We ran DFT (r2SCAN) on monoclinic Ag2Au2In (#12) and found that its ρλ along the worst axis is 13.3 ×10⁻¹⁶ Ω m². When orthorhombic Ba2AuGe3 (#69) is calculated with DFT (r2SCAN), the ρλ along the worst axis is 165 ×10⁻¹⁶ Ω m². When tetragonal MoNiRhPt (#119) is calculated with DFT (r2SCAN), the ρλ along the worst axis is 8.97 ×10⁻¹⁶ Ω m². We ran DFT (r2SCAN) on Zr6CuAl2 (P-62m) and found that its ρλ along the worst axis is 26.1 ×10⁻¹⁶ Ω m². We ran DFT (r2SCAN) on tetragonal Ti5Ga2Sn (#140) and found that its ρλ along the worst axis is 24.3 ×10⁻¹⁶ Ω m² and its degree of spin polarization of the current is 25 %. We ran DFT (r2SCAN) on Zr2Cu3Zn9 (Cmcm) and found that its ρλ along the worst axis is 23.5 ×10⁻¹⁶ Ω m². We ran DFT (r2SCAN) on hexagonal MoNiAs2 (#194) and found that its ρλ along the worst axis is 20.6 ×10⁻¹⁶ Ω m². We ran DFT (r2SCAN) on La2PdPt3Ge4 (P-4m2) and found that its ρλ along the worst axis is 55.3 ×10⁻¹⁶ Ω m². When Sc3ZrC2Te2 (P3m1) is calculated with DFT (r2SCAN), the ρλ along the worst axis is 164 ×10⁻¹⁶ Ω m². We ran DFT (r2SCAN) on CaYNi4P4 (P4/mmm) and found that its ρλ along the worst axis is 14.7 ×10⁻¹⁶ Ω m². We ran r²SCAN+rVV10 on monoclinic Y8As4Se3 (#12) and found that its ρλ along the worst axis is 29.7 ×10⁻¹⁶ Ω m². We ran DFT (r2SCAN) on monoclinic Ba3AuGa (#12) and found that its ρλ along the worst axis is 68.3 ×10⁻¹⁶ Ω m² and its degree of spin polarization of the current is -2 %. When Y2ScIr2 (P4/mbm) is calculated with DFT (r2SCAN), the ρλ along the worst axis is 24.0 ×10⁻¹⁶ Ω m². We ran DFT (r2SCAN) on monoclinic TiPt6Cu3 (#11) and found that its ρλ along the worst axis is 19.6 ×10⁻¹⁶ Ω m². We ran DFT (r2SCAN) on tetragonal Ca2ScRh7P3 (#119) and found that its ρλ along the worst axis is 54.1 ×10⁻¹⁶ Ω m². We ran r²SCAN+rVV10 on monoclinic Au2Bi3 (#11) and found that its ρλ along the worst axis is 26.1 ×10⁻¹⁶ Ω m². We ran DFT (r2SCAN) on orthorhombic La2Pd3Al9 (#63) and found that its ρλ along the worst axis is 49.4 ×10⁻¹⁶ Ω m². When hexagonal Zr6RuSb2 (#189) is calculated with DFT (r2SCAN), the ρλ along the worst axis is 32.2 ×10⁻¹⁶ Ω m². When tetragonal Ba2AgTe4 (#115) is calculated with r²SCAN+rVV10, the ρλ along the worst axis is 318 ×10⁻¹⁶ Ω m². When RhAu6Zn12 (R-3m) is calculated with DFT (r2SCAN), the ρλ along the worst axis is 30.4 ×10⁻¹⁶ Ω m². When rhombohedral Hf3Fe8Zn (#160) is calculated with DFT (r2SCAN), the ρλ along the worst axis is 20.7 ×10⁻¹⁶ Ω m² and the degree of spin polarization of the current is 44 %. We ran DFT (r2SCAN) on ScNiRuZn (Pmmm) and found that its ρλ along the worst axis is 19.2 ×10⁻¹⁶ Ω m². We ran r²SCAN+rVV10 on orthorhombic BaCuSb2 (#63) and found that its ρλ along the worst axis is 217 ×10⁻¹⁶ Ω m². We ran DFT (r2SCAN) on TiTa3 (P4/mmm) and found that its ρλ along the worst axis is 6.31 ×10⁻¹⁶ Ω m². When tetragonal CaRuP (#129) is calculated with DFT (r2SCAN), the ρλ along the worst axis is 16.3 ×10⁻¹⁶ Ω m². We ran DFT (r2SCAN) on orthorhombic Mg3Au4In4 (#71) and found that its ρλ along the worst axis is 13.5 ×10⁻¹⁶ Ω m². When monoclinic Mg4IrGe (#15) is calculated with DFT (r2SCAN), the ρλ along the worst axis is 24.7 ×10⁻¹⁶ Ω m². We ran DFT (r2SCAN) on orthorhombic Mn3Pd2Pt3 (#65) and found that its ρλ along the worst axis is 16.7 ×10⁻¹⁶ Ω m² and its degree of spin polarization of the current is 33 %. When tetragonal ZrCr2 (#141) is calculated with DFT (r2SCAN), the ρλ along the worst axis is 19.8 ×10⁻¹⁶ Ω m². When orthorhombic Zr2W3Si4 (#62) is calculated with DFT (r2SCAN), the ρλ along the worst axis is 40.2 ×10⁻¹⁶ Ω m². When orthorhombic V12Zn3Ga (#47) is calculated with DFT (r2SCAN), the ρλ along the worst axis is 29.7 ×10⁻¹⁶ Ω m². We ran DFT (r2SCAN) on Zr3NiPtAuZn3 (P-6) and found that its ρλ along the worst axis is 33.3 ×10⁻¹⁶ Ω m².